Calculated properties

At the PBEsol+U+V level, NiFe5O8 (space group R-3m) (element: Fe) shows a mean Hubbard parameter U from linear-response calculations of 6.31 eV, a metal–ligand Hubbard ⟨V⟩ (LR) of 1.03 eV and a d character of the VBM (PBEsol+U+V) of 33 %.

According to PBEsol+U+V, MnPO4 (manganese(III) orthophosphate) (space group P21/c) (element: Mn) has a mean Hubbard parameter U from linear-response calculations of 7.49 eV, a metal–ligand Hubbard ⟨V⟩ (LR) of 1.16 eV and a d character of the VBM (PBEsol+U+V) of 8 %.

At the PBEsol+U+V level, CaMnO2 (space group R-3m) (element: Mn) shows a mean Hubbard parameter U from linear-response calculations of 5.90 eV, a metal–ligand Hubbard ⟨V⟩ (LR) of 0.65 eV and a d character of the VBM (PBEsol+U+V) of 24 %.